Computed values

Within r²SCAN, Ca2NiAsN (P4/mmm) is found to have a Vzz(Ca) of -2.69 ×10²¹ V/m², an EFG asymmetry parameter η at the Ca site of 0.77, a modulus of the calcium nuclear quadrupole coupling e²Qq/h of 2.66 MHz, a highest-frequency Ca NQR line of 0.533 MHz, a Vzz(Ni) of -2.78 ×10²¹ V/m² and an EFG asymmetry parameter η at the Ni site of 0.00.
Within r²SCAN, double half-Heusler Ti2Ni2InSb (at 300 kelvin) is found to have a percentage ratio of third-order to harmonic forces under classical thermal sampling of 14, a four-phonon percentage of the total scattering rate of heat-carrying phonons of 3 and a percentage of κ_lat carried by phonon coherences of 2.